Q: What does r²SCAN+rVV10 give for the francium magnesium sulfide Fr2Mg3S4 (space group Ibam, orthorhombic)?
A: The formation energy relative to the convex hull is 0.0 meV per atom, the density is 4.21 g/cc and the ΔHf (incl. SOC) is -1.609 eV/atom.

Task: estimate the r²SCAN+rVV10 result for RbCdRuCl6 (space group C2).
Answer: formation energy relative to the convex hull 48 meV per atom, cohesive energy (E_coh) 3.20 eV/atom and density 3.27 g/cc

Task: estimate the DFT-r2SCAN result for the sodium lithium manganese hydride Na2LiMnH6 (space group Fm-3m, cubic).
Answer: formation energy relative to the convex hull 5 meV per atom, cohesive energy (E_coh) 2.34 eV/atom and density 2.04 g/cc

Task: estimate the DFT-r2SCAN result for Na4CmO4 (space group C2/m).
Answer: formation energy relative to the convex hull 22 meV per atom, cohesive energy (E_coh) 4.16 eV/atom, density 4.96 g/cc, total moment μ_tot 0.00 μB per formula unit and ΔHf (incl. SOC) -2.025 eV/atom

Task: estimate the DFT-r2SCAN result for SrRhAtO6 (space group P312, trigonal).
Answer: formation energy relative to the convex hull 16 meV per atom, density 6.17 g/cc and ΔHf (incl. SOC) -1.147 eV/atom

Task: estimate the DFT-r2SCAN result for Sr2GdBiO6 (space group P21/c).
Answer: formation energy relative to the convex hull 0.0 meV per atom, cohesive energy (E_coh) 5.32 eV/atom, density 7.00 g/cc and ΔHf (incl. SOC) -2.580 eV/atom